* Cd2Sc2C (R-3m): r2SCAN electric field gradient V_zz at Sc 0.23 ×10²¹ V/m², asymmetry parameter η of the Sc EFG tensor 0.00, Sc quadrupolar coupling constant C_Q (absolute value) 1.20 MHz, highest zero-field quadrupole resonance frequency of the Sc nuclei 0.257 MHz, electric field gradient V_zz at Cd -8.09 ×10²¹ V/m², asymmetry parameter η of the Cd EFG tensor 0.00
* GaIn5Ca6 (Cmmm): r2SCAN electric field gradient V_zz at Ga 0.68 ×10²¹ V/m², asymmetry parameter η of the Ga EFG tensor 0.12, Ga quadrupolar coupling constant C_Q (absolute value) 2.83 MHz, highest zero-field quadrupole resonance frequency of the Ga nuclei 1.42 MHz
* Er2Co(SO4)2(TeO3)2 (P-1): r²SCAN+U electric field gradient V_zz at S 1.70 ×10²¹ V/m², asymmetry parameter η of the S EFG tensor 0.68, S quadrupolar coupling constant C_Q (absolute value) 2.85 MHz, highest zero-field quadrupole resonance frequency of the S nuclei 1.53 MHz
* ZnCoHf (Cmcm): r2SCAN electric field gradient V_zz at Hf 11.9 ×10²¹ V/m², asymmetry parameter η of the Hf EFG tensor 0.55, Hf quadrupolar coupling constant C_Q (absolute value) 967 MHz, highest zero-field quadrupole resonance frequency of the Hf nuclei 201 MHz, electric field gradient V_zz at Co -1.32 ×10²¹ V/m², asymmetry parameter η of the Co EFG tensor 0.81
* IrAg2Ca2O6 (C2/m): r2SCAN electric field gradient V_zz at Ag -21.4 ×10²¹ V/m², electric field gradient V_zz at Ca 2.79 ×10²¹ V/m², asymmetry parameter η of the Ca EFG tensor 0.06, Ca quadrupolar coupling constant C_Q (absolute value) 2.75 MHz, highest zero-field quadrupole resonance frequency of the Ca nuclei 0.590 MHz
* C17H14CuN5S (P-1): r²SCAN+rVV10 electric field gradient V_zz at Cu 4.86 ×10²¹ V/m², asymmetry parameter η of the Cu EFG tensor 0.02, Cu quadrupolar coupling constant C_Q (absolute value) 25.9 MHz, highest zero-field quadrupole resonance frequency of the Cu nuclei 12.9 MHz, electric field gradient V_zz at S 21.4 ×10²¹ V/m², asymmetry parameter η of the S EFG tensor 0.21
* Pt4AgB (C2/c): r2SCAN electric field gradient V_zz at Ag 2.55 ×10²¹ V/m², asymmetry parameter η of the Ag EFG tensor 0.50, electric field gradient V_zz at B 0.17 ×10²¹ V/m², asymmetry parameter η of the B EFG tensor 0.94, B quadrupolar coupling constant C_Q (absolute value) 0.164 MHz, highest zero-field quadrupole resonance frequency of the B nuclei 0.093 MHz
* IrFe4V (C2/m): r2SCAN electric field gradient V_zz at V 0.17 ×10²¹ V/m², V quadrupolar coupling constant C_Q (absolute value) 0.213 MHz, highest zero-field quadrupole resonance frequency of the V nuclei 0.045 MHz
* PbSbO5P (P-1): r2SCAN electric field gradient V_zz at P -0.59 ×10²¹ V/m², asymmetry parameter η of the P EFG tensor 0.87
* VIr2Pd (Ama2): r2SCAN electric field gradient V_zz at V 2.72 ×10²¹ V/m², asymmetry parameter η of the V EFG tensor 0.57, V quadrupolar coupling constant C_Q (absolute value) 3.42 MHz, highest zero-field quadrupole resonance frequency of the V nuclei 0.708 MHz, electric field gradient V_zz at Pd 2.26 ×10²¹ V/m²
* SnInRh4Ba2 (P-3m1): r2SCAN electric field gradient V_zz at Ba -15.6 ×10²¹ V/m², asymmetry parameter η of the Ba EFG tensor 0.00, Ba quadrupolar coupling constant C_Q (absolute value) 88.9 MHz, highest zero-field quadrupole resonance frequency of the Ba nuclei 44.4 MHz, electric field gradient V_zz at In 28.5 ×10²¹ V/m², asymmetry parameter η of the In EFG tensor 0.00
* Zn6MgSc (Amm2): r2SCAN electric field gradient V_zz at Sc -0.40 ×10²¹ V/m², asymmetry parameter η of the Sc EFG tensor 0.16, Sc quadrupolar coupling constant C_Q (absolute value) 2.14 MHz, highest zero-field quadrupole resonance frequency of the Sc nuclei 0.456 MHz, electric field gradient V_zz at Mg 0.74 ×10²¹ V/m², asymmetry parameter η of the Mg EFG tensor 0.56
* IrTiBa (P4/nmm): r2SCAN electric field gradient V_zz at Ba 1.63 ×10²¹ V/m², asymmetry parameter η of the Ba EFG tensor 0.00, Ba quadrupolar coupling constant C_Q (absolute value) 9.32 MHz, highest zero-field quadrupole resonance frequency of the Ba nuclei 4.66 MHz, electric field gradient V_zz at Ti 2.48 ×10²¹ V/m², asymmetry parameter η of the Ti EFG tensor 0.00
* Ga4In5Ag (P4/mmm): r2SCAN electric field gradient V_zz at Ag -0.31 ×10²¹ V/m², asymmetry parameter η of the Ag EFG tensor 0.00
* Cu2BaGeS4 (P3121): r2SCAN electric field gradient V_zz at Ba 7.34 ×10²¹ V/m², asymmetry parameter η of the Ba EFG tensor 0.47, Ba quadrupolar coupling constant C_Q (absolute value) 41.9 MHz, highest zero-field quadrupole resonance frequency of the Ba nuclei 21.7 MHz, electric field gradient V_zz at Cu -1.93 ×10²¹ V/m², asymmetry parameter η of the Cu EFG tensor 0.45
* ScRh2Si2 (I4/mmm): r2SCAN electric field gradient V_zz at Si -0.16 ×10²¹ V/m², asymmetry parameter η of the Si EFG tensor 0.00
* Al2CuPdLa (P4/nmm): r2SCAN electric field gradient V_zz at La 3.42 ×10²¹ V/m², asymmetry parameter η of the La EFG tensor 0.00, La quadrupolar coupling constant C_Q (absolute value) 17.0 MHz, highest zero-field quadrupole resonance frequency of the La nuclei 3.65 MHz, electric field gradient V_zz at Pd 0.88 ×10²¹ V/m², asymmetry parameter η of the Pd EFG tensor 0.00
* Pd3BaTe2 (C2/m): r2SCAN electric field gradient V_zz at Ba -3.85 ×10²¹ V/m², asymmetry parameter η of the Ba EFG tensor 0.79, Ba quadrupolar coupling constant C_Q (absolute value) 22.0 MHz, highest zero-field quadrupole resonance frequency of the Ba nuclei 12.1 MHz
* NbCe2KO6 (C2/m): r²SCAN+U electric field gradient V_zz at K 2.14 ×10²¹ V/m², asymmetry parameter η of the K EFG tensor 0.57, K quadrupolar coupling constant C_Q (absolute value) 3.12 MHz, highest zero-field quadrupole resonance frequency of the K nuclei 1.64 MHz, electric field gradient V_zz at Nb 8.76 ×10²¹ V/m², asymmetry parameter η of the Nb EFG tensor 0.04
* Ba2NbO3N (Immm): r2SCAN electric field gradient V_zz at Ba -5.48 ×10²¹ V/m², asymmetry parameter η of the Ba EFG tensor 0.83, Ba quadrupolar coupling constant C_Q (absolute value) 31.3 MHz, highest zero-field quadrupole resonance frequency of the Ba nuclei 17.3 MHz, electric field gradient V_zz at Nb -12.9 ×10²¹ V/m², asymmetry parameter η of the Nb EFG tensor 0.73
* NiC2N4H2 (Pnnm): r2SCAN electric field gradient V_zz at H 3.54 ×10²¹ V/m², asymmetry parameter η of the H EFG tensor 0.09, H quadrupolar coupling constant C_Q (absolute value) 0.245 MHz, highest zero-field quadrupole resonance frequency of the H nuclei 0.189 MHz
* Zn6HfY5 (Immm): r2SCAN electric field gradient V_zz at Hf -7.03 ×10²¹ V/m², asymmetry parameter η of the Hf EFG tensor 0.59, Hf quadrupolar coupling constant C_Q (absolute value) 573 MHz, highest zero-field quadrupole resonance frequency of the Hf nuclei 118 MHz
* AlMnY (Imma): r2SCAN electric field gradient V_zz at Y -2.80 ×10²¹ V/m², asymmetry parameter η of the Y EFG tensor 0.68, electric field gradient V_zz at Mn 1.15 ×10²¹ V/m², asymmetry parameter η of the Mn EFG tensor 0.59, Mn quadrupolar coupling constant C_Q (absolute value) 9.17 MHz, highest zero-field quadrupole resonance frequency of the Mn nuclei 2.60 MHz
* WSr3O6 (P21/c): r2SCAN electric field gradient V_zz at W 4.74 ×10²¹ V/m², asymmetry parameter η of the W EFG tensor 0.75